With EAM (force field), we obtain for Ta5Fe (P4/mmm) an average volume per atom of 17 Å^3/atom.

Calculations on BiZnO2F (P4mm) with r2SCAN+rVV10 yield an average volume per atom of 14 Å^3/atom.